Computed values

TlTi2F7 (space group Cmmm) by r2SCAN+U → mean Bader basin volume V_Bader of Tl 27.8 Å3, mean Bader basin volume V_Bader of Ti 7.9 Å3, mean Bader basin volume V_Bader of F 13.5 Å3
C₆H₄Cl₂MnN₂ (space group P2₁/c) by r2SCAN+rVV10 → single-crystal elastic constant C44 11.2 GPa, single-crystal elastic constant C55 1.8 GPa, single-crystal elastic constant C66 0.1 GPa, single-crystal elastic constant C15 -1.1 GPa, single-crystal elastic constant C25 0.2 GPa, single-crystal elastic constant C35 -3.9 GPa
ordered In₀.₆Al₀.₄As₀.₄Sb₀.₆ (space group R3m) by r²SCAN → lowest optical phonon frequency at Γ (imaginary shown as negative) 28.25 cm⁻¹
ScPt2Ga (space group Cmcm) by r²SCAN → modulus of rigidity (G) 51.8 GPa, Young's modulus E 140 GPa, negative ratio of transverse to axial strain 0.35, mass density 12.7 g/cm^3, bulk modulus −V(∂P/∂V) 156 GPa, elastic anisotropy index Aᵁ 0.99